Simulation summary

Within r²SCAN, CoHfSi in P4/nmm is found to have an energy of formation of -0.77 eV per atom.